Simulation summary

compound, space group, functional, remark, result
C10H10Br2Cl4CuN2, P-1, r2SCAN+rVV10, -, unit cell volume (Z = 2) 783.6 Å³
B4CrSc, Pbam, PBE, -, unit-cell volume 215.0 Å³; number of formula units Z 4
SSe2TeZn4, P3m1, PBEsol, -, unit-cell volume 183.1 Å³; number of atoms in the cell 8
In2SnTi5, I4/mmm, r2SCAN, -, cell volume 295.6 Å³; number of atoms in the cell 16
C27CaTa26, Fm-3m, r2SCAN, -, volume of the conventional unit cell 2419 Å³; number of formula units Z 4
Ag2I3, R-3c, PBEsol, -, unit cell volume (hexagonal axes) 911.2 Å³; number of formula units Z 6
Co3Cu5, P4/mmm, EAM (force field), -, unit cell volume 92.47 Å³; number of formula units Z 1
HgTiTe2, P-3m1, r2SCAN, -, cell volume 122.5 Å³; number of atoms in the cell 4
Cu3Ti-type Cu3Sn, -, PBE, -, cell volume V 117.3 Å³; number of atoms in the cell 8; volume per atom 14.66 Å³
Se10Sn4Ti, C2/m, r2SCAN+D3(BJ), -, cell volume (Z = 2) 767.4 Å³
Rb3AgI4, Cmmm, PBEsol, -, unit cell volume 691.6 Å³; number of atoms in the cell 16
BeMgMn2Te4, R3m, HSE12s, not the ground state, volume of the unit cell (hexagonal axes) 735.6 Å³; number of formula units Z 3
Cs2Pd3Se4, Fmmm, rev-vdW-DF2, -, conventional cell volume 1039 Å³; number of atoms in the cell 36
AgMg2GaO4, I-42m, LDA, -, volume of the unit cell (16 atoms) 194.9 Å³
Al2Co, I4/mmm, r2SCAN, -, cell volume V 76.80 Å³; number of formula units Z 2
Rh, Fm-3m, GFN1-xTB (tight binding), -, cell volume 56.94 Å³; number of atoms in the cell 4